Q: What does r2SCAN+rVV10 give for Cs$_2$Cu$_2$TiSe$_4$ (space group P4$_2$/mcm)?
A: The rms displacement along one axis at 298 K (Cs) is 0.130 Å, the rms displacement along one axis at 298 K (Cu) is 0.123 Å, the rms displacement along one axis at 298 K (Ti) is 0.090 Å and the rms displacement along one axis at 298 K (Se) is 0.107 Å.

Q: What does r2SCAN+U give for Tb2Co(SO4)2(TeO3)2 (space group P-1)?
A: The rms displacement along one axis at 298 K (Tb) is 0.080 Å, the rms displacement along one axis at 298 K (Co) is 0.083 Å, the rms displacement along one axis at 298 K (Te) is 0.084 Å, the rms displacement along one axis at 298 K (S) is 0.084 Å and the rms displacement along one axis at 298 K (O) is 0.109 Å.

Q: What does r²SCAN give for kesterite-type Cu$_2$MgSnSe$_4$?
A: The rms displacement along one axis at 298 K (Cu) is 0.139 Å, the rms displacement along one axis at 298 K (Mg) is 0.121 Å, the rms displacement along one axis at 298 K (Sn) is 0.102 Å and the rms displacement along one axis at 298 K (Se) is 0.107 Å.

Task: estimate the r2SCAN+rVV10 result for C2H5N3OS (space group P21/c).
Answer: rms displacement along one axis at 298 K (C) 0.150 Å, rms displacement along one axis at 298 K (H) 0.218 Å, rms displacement along one axis at 298 K (O) 0.188 Å, rms displacement along one axis at 298 K (N) 0.166 Å and rms displacement along one axis at 298 K (S) 0.170 Å

Task: estimate the r²SCAN result for Sc$_3$ZrN$_4$ (space group Cmmm).
Answer: rms displacement along one axis at 298 K (Sc) 0.054 Å, rms displacement along one axis at 298 K (Zr) 0.050 Å and rms displacement along one axis at 298 K (N) 0.060 Å

Q: What does r²SCAN give for Ba$_2$AlSbO$_6$ (space group Fm$\bar{3}$m)?
A: The rms displacement along one axis at 298 K (Ba) is 0.063 Å, the rms displacement along one axis at 298 K (Al) is 0.067 Å, the rms displacement along one axis at 298 K (Sb) is 0.048 Å and the rms displacement along one axis at 298 K (O) is 0.073 Å.

Task: estimate the r2SCAN+rVV10 result for CH$_4$CsN$_3$ (space group Pnma).
Answer: rms displacement along one axis at 298 K (Cs) 0.148 Å, rms displacement along one axis at 298 K (C) 0.136 Å, rms displacement along one axis at 298 K (N) 0.194 Å and rms displacement along one axis at 298 K (H) 0.200 Å

Q: What does r2SCAN+rVV10 give for Sr$_3$Te$_2$S (space group P$\bar{3}$m1)?
A: The rms displacement along one axis at 298 K (Sr) is 0.102 Å, the rms displacement along one axis at 298 K (Te) is 0.100 Å and the rms displacement along one axis at 298 K (S) is 0.102 Å.

Task: estimate the r2SCAN+U result for NiSeO$_3$ (space group Pnma).
Answer: rms displacement along one axis at 298 K (Ni) 0.072 Å, rms displacement along one axis at 298 K (Se) 0.065 Å and rms displacement along one axis at 298 K (O) 0.079 Å

Task: estimate the r2SCAN+rVV10 result for Cs$_4$PbCl$_6$ (space group R$\bar{3}$c).
Answer: rms displacement along one axis at 298 K (Cs) 0.175 Å, rms displacement along one axis at 298 K (Pb) 0.138 Å and rms displacement along one axis at 298 K (Cl) 0.173 Å

Task: estimate the r²SCAN result for La$_2$Mn$_2$O$_3$Se$_2$ (space group I4/mmm).
Answer: rms displacement along one axis at 298 K (La) 0.079 Å, rms displacement along one axis at 298 K (Mn) 0.117 Å, rms displacement along one axis at 298 K (O) 0.104 Å and rms displacement along one axis at 298 K (Se) 0.095 Å

Task: estimate the r²SCAN result for monoclinic LiYO2 (space group P21/c).
Answer: rms displacement along one axis at 298 K (Li) 0.129 Å, rms displacement along one axis at 298 K (Y) 0.067 Å and rms displacement along one axis at 298 K (O) 0.082 Å